Simulation summary

Formula & Symmetry & Case & Theory & Average nearest-neighbor outward relaxation at the defect site [Å] & Displacement d$_{max}$ of the most displaced host atom [Å] \\
\hline
Hf1 Os1 P1 & P31m & neutral osmium monovacancy (VOs), 27-atom host supercell & r2SCAN meta-GGA & -0.017 & 0.251 \\
C1 Ge13 & I$\bar{4}$m2 & neutral germanium monovacancy (VGe) (site 6 of 7), 28-atom host supercell & r2SCAN meta-GGA & -0.170 & 0.243 \\